Simulation summary

Q: What does DFT (r2SCAN) give for La2GeS5 in P21/c?
A: The principal EFG component V<sub>zz</sub> at the Ge site is -5.75 ×10²¹ V/m², the quadrupole asymmetry parameter for germanium is 0.95, the magnitude of e²qQ/h at the Ge site is 27.3 MHz and the highest ν<sub>NQR</sub>(Ge) is 4.20 MHz.

Task: estimate the r2SCAN+rVV10 result for rhombohedral NaYSe<sub>2</sub> in #166.
Answer: magnetization M 0.00 μB/atom

Q: What does DFT (r2SCAN) give for tetragonal La<sub>2</sub>Rh<sub>4</sub>Sn<sub>3</sub>As in #115?
A: The ΔE<sub>f</sub> is -0.84 eV/atom.

Task: estimate the hybrid DFT (HSE06) result for monoclinic C<sub>9</sub>H<sub>21</sub>AuBr<sub>5</sub>P in #9.
Answer: theoretical band gap 2.73 eV

Q: What does r2SCAN with spin–orbit coupling give for monoclinic Na<sub>3</sub>V(BO<sub>3</sub>)(PO<sub>4</sub>) in #11?
A: The spin-only magnetisation is 0.15 T.

Task: estimate the r2SCAN+rVV10 result for Ba2PoO in P4/nmm.
Answer: E(VB) − E(VB−1) 0.00 eV

Task: estimate the r2SCAN+rVV10 shifted to the HSE06 gap result for Sr3BiN in P63/mmc.
Answer: refractive index at 589 nm (E ⊥ c) 3.71 and refractive index along the c axis at 589 nm 3.45

Q: What does hybrid DFT (HSE06) give for ZnS in P3m1?
A: The theoretical min. direct gap is 3.39 eV and the theoretical band gap including spin-orbit coupling is 3.37 eV.
As measured, ZnS (phase not stated) has a band gap of 3.67 eV (direct). As measured, ZnS (zinc blende, F-43m) has a band gap of 3.7 eV.

Q: What does r2SCAN+U with spin–orbit coupling give for valence-band holes in tetragonal TiGeO<sub>3</sub> in #87?
A: The peak relaxation-time-normalized power factor at 300 K is 6.6 ×10¹⁰ W/(m K² s) and the peak relaxation-time-normalized power factor at 600 K is 18 ×10¹⁰ W/(m K² s).

Task: estimate the DFT (r2SCAN) result for orthorhombic YNiGe<sub>3</sub> in #65.
Answer: principal EFG component V<sub>zz</sub> at the Y site -1.29 ×10²¹ V/m², quadrupole asymmetry parameter for yttrium 0.79, principal EFG component V<sub>zz</sub> at the Ni site -3.44 ×10²¹ V/m², quadrupole asymmetry parameter for nickel 0.08, magnitude of e²qQ/h at the Ni site 13.5 MHz and highest ν<sub>NQR</sub>(Ni) 6.74 MHz

Task: estimate the DFT (r2SCAN) result for Y3ScS6 in R-3.
Answer: average net Bader charge per Y atom 2.06 e, average net Bader charge per Sc atom 1.90 e and average net Bader charge per S atom -1.35 e

Task: estimate the DFT (LDA) result for the (110) cubic MgCuP surface in #216 (slab thickness = 8.2 Å).
Answer: theoretical minimum direct energy gap 0.266 eV

Q: What does r2SCAN+rVV10 give for monoclinic C<sub>4</sub>H<sub>7</sub>LiO<sub>2</sub> in #14?
A: The elastic stiffness C46 is 2.2 GPa.

Task: estimate the DFT (r2SCAN) result for the N 1s core level of tetragonal Ta<sub>2</sub>CN in #123 (reference: TiN, in space group 225).
Answer: binding energy E<sub>B</sub> (E<sub>F</sub> = 0) 398.30 eV, BE shift 1.13 eV, initial-state contribution to the core-level shift 1.11 eV and relaxation contribution to the binding energy shift 0.03 eV

Q: What does r2SCAN shifted to the HSE06 gap give for cubic AlCr<sub>5</sub>Se<sub>8</sub> in #216?
A: The α<sub>dir</sub>(589 nm) is 36 per μm and the ideal PCE at 0.5 μm absorber thickness (direct transitions only) is 19.2 %.

Q: What does DFT (r2SCAN) give for amorphous MoSi (atomic ratio Mo:Si = 51:49) (remark: a learned potential made the glass)?
A: The density ρ is 7.17 g cm⁻³.

Q: What does hybrid DFT (HSE06) give for rhombohedral CsInC<sub>2</sub>S<sub>6</sub> in #148?
A: The theoretical minimum direct energy gap is 2.038 eV.

Task: estimate the r2SCAN+rVV10 result for monoclinic CmPS<sub>3</sub> in #14.
Answer: mean atomic volume 20.9 A^3/atom

Task: estimate the rev-vdW-DF2 result for GeClBr in C2/m (at 2 GPa).
Answer: harmonic mean of the directional hole effective masses 1.023 m₀

Q: What does AM05 give for trigonal Mg<sub>3</sub>Zn<sub>3</sub>Se<sub>4</sub>Te<sub>2</sub> in #156?
A: The harmonic mean of the directional hole effective masses is 0.309 m₀.

Q: What does r2SCAN with spin–orbit coupling give for orthorhombic MnS<sub>2</sub> (manganese disulfide) in #58?
A: The spin-only magnetisation is 0.67 T.

Q: What does DFT (r2SCAN) give for orthorhombic Pt<sub>3</sub>Sn<sub>2</sub>Sb in #63?
A: The shear modulus of elasticity is 45 GPa and the Young's modulus of elasticity is 123 GPa.

Task: estimate the r2SCAN+rVV10 result for hexagonal Sb<sub>2</sub>Te in #164 (T = 300 K).
Answer: median group velocity of heat-carrying phonons along the direction of highest thermal conductivity 1.0 km/s and median phonon lifetime (heat-carrying modes, κ<sub>max</sub> direction) 8.9 ps

Q: What does r2SCAN+rVV10 give for monoclinic AgInBr<sub>5</sub> in #15?
A: The magnetization M is 0.00 μB/atom.